Calculated properties

Calculations on Mg4MnTe4Se in I-4 with r2SCAN+rVV10 yield a cell volume of 627.4 Å³, a number of formula units Z of 2 and a volume per atom of 31.37 Å³.

With DFT-PBEsol, we obtain for La<sub>6</sub>Cd<sub>3</sub>In in Pmm2, No. 25 a cell volume of 301.3 Å³ and a number of formula units Z of 1.

With r2SCAN+SOC, we obtain for TaSi2 in Cmcm a cell volume of 178.8 Å³ and a number of atoms in the cell of 12.

Calculations on Rh<sub>2</sub>SnBi in P-6m2, No. 187 with DFT-r2SCAN yield a cell volume (4 atoms) of 80.04 Å³ and a volume per atom of 20.01 Å³.

With DFT-PBEsol, we obtain for Al<sub>4</sub>B<sub>2</sub>N<sub>2</sub>As<sub>3</sub>P in P1, No. 1 a cell volume (12 atoms) of 178.0 Å³.

Calculations on In4TeSe2S in P3m1 with PBE+D3(BJ) yield a cell volume (8 atoms) of 238.8 Å³.

With MACE-MPA-0 (machine-learned potential), we obtain for Cd<sub>3</sub>SnSe<sub>3</sub>Te in Amm2, No. 38 a cell volume (Z = 2) of 416.1 Å³.

Calculations on rock-salt InN with DFT-r2SCAN yield a cell volume (8 atoms) of 101.3 Å³.

With DFT-r2SCAN, we obtain for Y<sub>2</sub>VRu<sub>5</sub>Si<sub>2</sub> in P4/mbm, No. 127 a cell volume of 312.4 Å³ and a number of atoms in the cell of 20.

Calculations on KCsO in P4/nmm, No. 129 with DFT (LDA) yield a cell volume (6 atoms) of 148.2 Å³.

Calculations on Ti<sub>2</sub>TaFe<sub>6</sub>AlSi<sub>2</sub> in Immm, No. 71 with r2SCAN+rVV10 yield a cell volume (Z = 2) of 279.6 Å³.

Calculations on Li2SnF6 in P-31m with r2SCAN+rVV10 yield a cell volume (Z = 1) of 93.96 Å³ and a volume per atom of 10.44 Å³.

Calculations on In2GaTe2S2 in Pm with PBE+D3(BJ) yield a cell volume (Z = 2) of 395.8 Å³ and a volume per atom of 28.27 Å³.

With r2SCAN+rVV10, we obtain for Sr<sub>3</sub>O<sub>2</sub>(SO<sub>4</sub>) in Ccce, No. 68 a cell volume of 588.8 Å³ and a number of formula units Z of 4.

Calculations on Ca<sub>2</sub>ScCoO<sub>5</sub> in Ima2, No. 46 with PBE+U yield a cell volume of 479.5 Å³ and a number of atoms in the cell of 36.

With DFT-PBEsol, we obtain for SrHfO2 in R3m a cell volume (hexagonal axes, Z = 3) of 218.7 Å³.

Calculations on InAl<sub>3</sub>Bi<sub>4</sub> in Cm, No. 8 with GAM yield a cell volume of 594.1 Å³ and a number of formula units Z of 2.

Calculations on CuSbF<sub>7</sub> in Imma, No. 74 with DFT-PBE yield a cell volume (Z = 4) of 641.2 Å³.

With r2SCAN+U, we obtain for Zr<sub>9</sub>VO<sub>20</sub> in P1, No. 1 a cell volume (Z = 1) of 348.0 Å³ and a volume per atom of 11.60 Å³.

Calculations on Zr<sub>3</sub>Ni<sub>8</sub>Ga<sub>5</sub> in Pm-3m, No. 221 with DFT-PBE yield a cell volume of 222.7 Å³, a number of formula units Z of 1 and a volume per atom of 13.92 Å³.

Calculations on TiSi in Cmmm, No. 65 with DFT-PBE yield a cell volume of 58.87 Å³ and a number of formula units Z of 2.

With DFT-r2SCAN, we obtain for Ba2HgSOBr2 in Cm a cell volume of 436.8 Å³, a number of atoms in the cell of 14 and a volume per atom of 31.20 Å³.

Calculations on Ba<sub>3</sub>Sn<sub>2</sub>As<sub>4</sub> in P2<sub>1</sub>/c, No. 14 with PET-MAD-S 1.6+D3(BJ) (machine-learned potential) yield a cell volume of 1178 Å³, a number of atoms in the cell of 36 and a volume per atom of 32.73 Å³.

Calculations on spinel ZnIn<sub>2</sub>O<sub>4</sub> in Fd-3m, No. 227 with r2SCAN+D4 yield a cell volume of 705.8 Å³ and a number of atoms in the cell of 56.

Calculations on Au<sub>3</sub>TaS<sub>3</sub>Te in R3m, No. 160 with MACE-MPA-0 (machine-learned potential) yield a cell volume (hexagonal axes, 24 atoms) of 651.9 Å³.

Calculations on GaAl<sub>4</sub>P<sub>4</sub>Sb in R3m, No. 160 with DFT-PBEsol yield a cell volume (hexagonal axes) of 658.0 Å³ and a number of formula units Z of 3.

Calculations on ScAsS<sub>4</sub> in I-4, No. 82 with SCAN+rVV10 yield a cell volume of 297.7 Å³, a number of formula units Z of 2 and a volume per atom of 24.81 Å³.

With DFT (LDA), we obtain for La<sub>2</sub>Se<sub>3</sub> in P-3m1, No. 164 a cell volume (Z = 1) of 140.3 Å³.

With DFT-HSE06, we obtain for La2Ni2AlSi in P4mm a cell volume of 126.0 Å³, a number of formula units Z of 1 and a volume per atom of 21.00 Å³.

Calculations on HgZnS2 in P63mc with r2SCAN+D3(BJ) yield a cell volume (8 atoms) of 178.1 Å³ and a volume per atom of 22.26 Å³.

Calculations on HfTi4ZrN6 in P4/mmm with PET-OMAD-S (machine-learned potential) yield a cell volume (Z = 1) of 122.2 Å³.

Calculations on Ba<sub>3</sub>V<sub>4</sub>O<sub>13</sub> in C2/c, No. 15 with DFT-HSE06 yield a cell volume (Z = 4) of 1371 Å³ and a volume per atom of 17.14 Å³.